Calculated properties

compound & space group & functional & result \\
\hline
Ag2SiS3 & Cmc21 & MACE-MPA-0 (machine-learned potential) & conventional cell volume 529.8 Å³; number of atoms in the cell 24 \\
AgCa2 & Pnma & PET-OMAD-S (machine-learned potential) & conventional cell volume 382.4 Å³; number of formula units Z 4 \\
Lu2KRbP2O & I4mm & DFT-PBEsol & conventional cell volume 337.9 Å³; number of atoms in the cell 14 \\
Ag4HfSc & P4/mmm & DFT-r2SCAN & conventional cell volume (6 atoms) 110.7 Å³ \\
HfAgCu & P4/nmm & TM & conventional cell volume (Z = 2) 98.02 Å³; volume per atom 16.34 Å³ \\
GaCuCl4 & P-42c & HSE06+D3 & conventional cell volume (12 atoms) 286.3 Å³; volume per atom 23.86 Å³ \\
Sc6In2O & Fm-3m & DFT-PBEsol & conventional cell volume (Z = 4) 701.0 Å³ \\
Co2Ni3Pt3Al4 & Pm & DFT-PBEsol & conventional cell volume 151.1 Å³; number of formula units Z 1; volume per atom 12.59 Å³ \\